When FrCu2BrCl2 [P21/m] is calculated with r2SCAN+rVV10, the shortest Cu–Cl distance is 2.31 angstrom, the shortest Cu–Br distance is 2.46 angstrom and the shortest Fr–Cl distance is 3.54 angstrom.
When the Be$_{2}$SeS(103) surface [#122] (half a plane of Be termination above S, from the bulk band edges) is calculated with r2SCAN, the surface IP is 6.5 eV.
We ran r2SCAN on ThCr2Si2-type PrCo2P2 and found that its resistivity–mean free path product along the worst axis is 13.8 ×10⁻¹⁶ Ω m² and its charge-current spin polarization P$_{j}$ is 21 %.
When $\mathrm{v_{O}}$ in α-neodymium metaborate (site 8f at 0.11 0.11 0.71) is calculated with r2SCAN with HSE06 band edges, the emission linewidth at 300 K for hole capture by the -1 charge state is 1.01 eV.